DFT results

Within r²SCAN, C3Ca2K2O9 [R3] is found to have a B0 of 50 GPa. Sr4SnTe5 [I4/mmm] was studied in r²SCAN+rVV10, where its pressure derivative of the band gap equals -35.8 meV/GPa, its calculated volume deformation potential of the band gap aV equals 1.36 eV, its calculated derivative of the smallest direct gap with respect to ln V equals 1.36 eV and its B equals 38.1 GPa.